{"formula": "Ag₃CuLaSi₂", "sg": "Amm2", "xc": "SevenNet-l3i5 (machine-learned potential)", "unit cell volume (14 atoms) [Å³]": 260.8, "volume per atom [Å³]": 18.63}